- Al5Rh2Hf in #8: r2SCAN cell volume V 249.6 Å³, number of formula units Z 2
- Fe3RuGa2 in P1: PBEsol (remark: doubtful: it relaxed to a cell whose proportions differ from the given one's by over 8%) volume of the unit cell (12 atoms) 148.4 Å³
- InTlP2Se6 in #2: r2SCAN volume of the unit cell (Z = 2) 564.2 Å³
- Al2Th3Si3H in #189: r2SCAN unit cell volume (Z = 1) 189.3 Å³
- NiTiGe2 in #129: PBEsol cell volume V 113.4 Å³, number of formula units Z 2, volume per atom 14.18 Å³
- VMnLiF6 in #102: r2SCAN unit cell volume 206.3 Å³, number of atoms in the cell 18
- BeBa2O3 in #63: r2SCAN volume of the conventional unit cell (Z = 4) 383.0 Å³, volume per atom 15.96 Å³
- ordered Mg0.6Zn0.4O in #12: rigid-ion Morse (force field) unit cell volume (20 atoms) 186.7 Å³